First-principles data

Formula & Space group & Functional & Remark & Result \\
\hline
KAgTe & P-6m2 & LDA & - & unit cell volume 88.47 Å³; number of atoms in the cell 3 \\
BeHgSi2As4 & I-4 & PBEsol & - & unit cell volume 339.8 Å³; number of atoms in the cell 16 \\
Ba3SrNb2O9 & P-3m1 & PBE & - & unit cell volume 241.9 Å³; number of formula units Z 1 \\
ZrTaCN & P3m1 & revPBE & - & unit-cell volume 47.12 Å³; number of formula units Z 1 \\
CaLaAlO4 & I4mm & r²SCAN & - & unit cell volume (14 atoms) 169.1 Å³ \\
Fr2RhO3 & Cmcm & r2SCAN+rVV10 & - & cell volume V 672.7 Å³; number of atoms in the cell 24; volume per atom 28.03 Å³ \\
Ba3Te4O11 & P-1 & r2SCAN+rVV10 & - & cell volume V (Z = 2) 650.9 Å³ \\
NaBaScBr6 & P-31c & PBE & - & volume of the unit cell (Z = 2) 643.0 Å³; volume per atom 35.72 Å³ \\
Mg2Cd2Te3Se & C2 & r2SCAN+rVV10 & - & unit cell volume 514.1 Å³; number of formula units Z 2; volume per atom 32.13 Å³ \\
TaAu2 & P6/mmm & r²SCAN & - & volume of the unit cell 51.41 Å³; number of atoms in the cell 3; volume per atom 17.14 Å³ \\
LuAuSn & P63mc & r²SCAN & - & cell volume (6 atoms) 136.1 Å³ \\
Cd5ZnO6 & P-3m1 & PBEsol & - & conventional cell volume (Z = 1) 150.2 Å³ \\
FeWO4 & P-1 & MACE-MPA-0 (machine-learned potential) & - & cell volume V (12 atoms) 144.6 Å³ \\
Sr4Pd3AuZn4 & Pm & HSE06 & - & volume of the conventional unit cell (Z = 1) 278.8 Å³ \\
Ti2CuAl3 & P63/mmc & HSE06 & doubtful & cell volume V (12 atoms) 181.8 Å³; volume per atom 15.15 Å³ \\
CdBeSSe & P3m1 & PBEsol & - & unit cell volume (12 atoms) 247.5 Å³; volume per atom 20.63 Å³ \\
Ta5Mn & Cmmm & r²SCAN & - & unit-cell volume (12 atoms) 205.9 Å³; volume per atom 17.16 Å³ \\
Ba2FeAgO6 & Fm-3m & HSE06 & not the ground state & cell volume V 520.4 Å³; number of formula units Z 4; volume per atom 13.01 Å³ \\
CaMgRhH5 & P42mc & r²SCAN & - & conventional cell volume 167.8 Å³; number of atoms in the cell 16 \\
Ba3LaBC25F5 & P1 & r²SCAN & - & unit-cell volume (Z = 1) 411.9 Å³ \\
PdRe2O8 & C2221 & rev-vdW-DF2 & - & unit cell volume 695.6 Å³; number of atoms in the cell 44; volume per atom 15.81 Å³ \\
ZnPTe3 & C2/m & optB88-vdW & - & unit cell volume (20 atoms) 609.1 Å³ \\
Mo5As2P4 & P-6m2 & r²SCAN & - & unit-cell volume 170.4 Å³; number of formula units Z 1; volume per atom 15.49 Å³ \\
Y4P3Bi & Pm-3m & LDA & - & volume of the unit cell 187.8 Å³; number of atoms in the cell 8; volume per atom 23.48 Å³ \\